According to r²SCAN+D3(BJ), monoclinic ordered WS1.5Te0.5 in Cm has an energy of formation of -0.74 eV per atom.